Simulation summary

| Compound | Space group | System | Functional | Remark | Result |
|---|---|---|---|---|---|
| Ba2Pd3AgIn4 | P-4m2 | - | r2SCAN meta-GGA | - | reflectance at a wavelength of 450 nm 45 %; reflectance at a wavelength of 550 nm 71 %; reflectance at a wavelength of 633 nm 70 %; reflectance at a wavelength of 650 nm 70 % |
| Br6 Mg1 Mn1 | P-31m | - | r2SCAN+U+rVV10 | - | electron occupation of the 3d subshell per manganese atom 5.2; centroid of the occupied Mn 3d PDOS (E_VBM = 0) -4.25 eV; electron occupation of the 4p subshell per bromine atom 5.4; centroid of the occupied Br 4p PDOS (E_VBM = 0) -1.91 eV |
| chalcopyrite silver gallium diselenide | I-42d | H interstitial defect (H_i) | r2SCAN+rVV10 with HSE06 band edges | - | (+1/-1) thermodynamic transition level above the valence band edge 1.15 eV; (+1/-1) thermodynamic transition level below the conduction band edge 0.29 eV |
| Co4 Fe3 Ir1 | P4/mmm | - | r2SCAN meta-GGA | - | electric field gradient (EFG) V_zz at cobalt nuclei -0.60 ×10²¹ V/m²; Co NQCC (absolute value) 6.14 MHz; highest nuclear quadrupole resonance frequency of cobalt 1.31 MHz |
| LaYInAl | F-43m | - | r2SCAN meta-GGA | - | La 5d projected DOS at the Fermi level (states/eV per La atom) 0.43; La 4f projected DOS at the Fermi level (states/eV per La atom) 0.090; Y 4d projected DOS at the Fermi level (states/eV per Y atom) 0.49; In 5s projected DOS at the Fermi level (states/eV per In atom) 0.054; In 5p projected DOS at the Fermi level (states/eV per In atom) 0.18; Al 3p projected DOS at the Fermi level (states/eV per Al atom) 0.21 |
| BiSbF | P1 | - | r2SCAN+rVV10 | - | formation enthalpy -1.14 eV per atom |
| NbVMo2 | Fm-3m | - | r2SCAN meta-GGA | - | near-Fermi-level density of states (DOS, window half-width ≈ 0.4 eV) 0.726 states/eV per atom |
| Ba1 Ge6 Ir4 | I-42m | - | r2SCAN meta-GGA | - | mean Bader basin volume V_Bader of Ba 21.9 Å3; mean Bader basin volume V_Bader of Ir 20.4 Å3; mean Bader basin volume V_Bader of Ge 16.8 Å3 |
| Al1 Ge1 K1 | P-6m2 | - | GGA-PBEsol | - | volume 28.4 A^3/atom |
| Ge1 O8 Sn3 | Pmmm | at the lattice parameters of HfSn3O8 | r2SCAN meta-GGA | - | ⟨d_NN⟩ 2.043 Å; mean Ge-site bond distance (CN = 6) 2.010 Å |
| NiRhTe4 | P2/m | - | r2SCAN+rVV10 | - | volume-normalized absorption cross section of a small nanosphere in water (400–700 nm) 17 μm²/μm³; volume-normalized absorption cross section of a small nanosphere in water (700–1350 nm) 4.4 μm²/μm³ |
| Er1 Hg2 | P6/mmm | - | r2SCAN meta-GGA | - | electron occupation of the 5d subshell per erbium atom 2.5; occupied Er 5d band centre relative to E_F -2.41 eV; electron occupation of the 5d subshell per mercury atom 9.9; occupied Hg 5d band centre relative to E_F -7.96 eV |
| amorphous Ta61Bi39 oxide | - | - | r2SCAN+rVV10 | a learned potential made the glass | minimum thermal conductivity κ_min at 300 K from the Cahill model 0.63 W/mK; high-temperature k_min from the Cahill model 0.66 W/mK; longitudinal elastic wave speed 3.39 km/s; transverse acoustic velocity 1.84 km/s |
| Cl6 Cs1 Hg1 Tl1 | P312 | +3% uniaxial strain parallel to [11-20] | HSEsol | - | calculated electronic band gap 3.22 eV |
| Ba4 Br1 Cl3 Se2 | Cm | at the lattice parameters of Sr4Se2BrCl3 | GW (G0W0@r2SCAN) | - | calculated minimum direct band gap 4.593 eV |
| RbSr2BiO5 | Immm | - | r2SCAN meta-GGA | - | hole effective mass along b 1.4 m0; hole effective mass along the c axis 8.5 m0; m_h* along a 19 m0 |